DFT results

Q: What does r2SCAN with spin–orbit coupling give for Mn2Co2Ir2AlSi (P-4m2)?
A: The magnetic anisotropy constant is -0.83 MJ/m³, the magnetic anisotropy energy is -0.13 meV per magnetic atom and the spin magnetisation is 1.06 T.

Task: estimate the DFT (r2SCAN) result for Zr6Ru7Al16 (Fm-3m).
Answer: elastic constant (C11) 223 GPa, elastic constant (C12) 125 GPa and elastic constant (C44) 104 GPa